Calculated properties

| compound | space group | method | result |
|---|---|---|---|
| MgPb$_{2}$ZnTe$_{4}$ (magnesium lead zinc telluride) | Cm | PBE | cell volume V 557.6 Å³; number of atoms in the cell 16; volume per atom 34.85 Å³ |
| CoCuAl3 | I4mm | r2SCAN | cell volume V (Z = 2) 127.4 Å³ |
| BaCa8As2P4 | P1 | r2SCAN | cell volume V 431.5 Å³; number of atoms in the cell 15 |
| TiMoGe (titanium molybdenum germanide) | P3m1 | r2SCAN | cell volume V 49.61 Å³; number of formula units Z 1; volume per atom 16.54 Å³ |